Al3CrO6 (space group R-3) was studied in r2SCAN+U, where its cell volume V (hexagonal axes) equals 528.0 Å³, its number of atoms in the cell equals 60 and its volume per atom equals 8.800 Å³.
Within WC, MgCdSe2 (space group P-4m2) is found to have a cell volume of 108.3 Å³, a number of formula units Z of 1 and a volume per atom of 27.06 Å³.
Within vdW-DF-C09, gold bismuth tungsten oxide (AuBiW2O8) (space group P-1) is found to have a cell volume (12 atoms) of 165.1 Å³.
Within r2SCAN, ScBi2S4Cl (space group C2/m) is found to have a unit cell volume of 383.4 Å³, a number of formula units Z of 2 and a volume per atom of 23.96 Å³.
Within r2SCAN, silver indium sulfide (AgInS2) (space group Pmn2_1) is found to have a volume of the unit cell of 199.7 Å³ and a number of formula units Z of 2.
epsilon-TaN (space group P-62m) was studied in OFR2, where its unit cell volume equals 68.05 Å³ and its number of atoms in the cell equals 6.
the Y-Pd-Mn-Ga compound Y2PdMn3Ga4 (space group P-4m2) was studied in HSE06, where its cell volume V (Z = 1) equals 192.8 Å³ and its volume per atom equals 19.28 Å³.
Within r2SCAN, Zr6AgIn (space group Pm-3) is found to have a unit cell volume (8 atoms) of 174.6 Å³.
RbInO2 (space group R-3m) was studied in r2SCAN+rVV10, where its cell volume (hexagonal axes, Z = 3) equals 184.0 Å³ and its volume per atom equals 15.33 Å³.
Within PBE, calcium iron boride (CaFe4B4) (space group P4_2/n) is found to have a cell volume V (18 atoms) of 185.4 Å³.
Within rVV10, C7H6N2 (space group P2_1) is found to have a volume of the unit cell (30 atoms) of 279.2 Å³.
Within r2SCAN+D3(BJ), silver lead iodide (AgPbI3) (space group Cmc2_1) is found to have a volume of the unit cell of 795.0 Å³ and a number of atoms in the cell of 20.
ordered Zn0.25Cd0.75Te (space group R3m) was studied in PBEsol, where its conventional cell volume (hexagonal axes, 24 atoms) equals 781.7 Å³.
FeMo2Ni2 (space group C2/m) was studied in EAM (force field) (remark: not the ground state), where its unit cell volume equals 133.2 Å³ and its number of formula units Z equals 2.
Ba6RuSb2 (space group Fm-3m) was studied in r2SCAN+rVV10, where its volume of the unit cell (36 atoms) equals 1387 Å³.
Within PET-OMat-S (machine-learned potential), niobium vanadium carbide (NbV2C) (space group Cmcm) is found to have a conventional cell volume of 192.6 Å³ and a number of atoms in the cell of 16.